Crystal  Symmetry  Theory  Distance to the next valence band [eV]
rhombohedral CsTlAg₂F₆  R3, #146  DFT-r2SCAN  0.00
orthorhombic KPH₂S₄  I222, #23  DFT-r2SCAN  0.46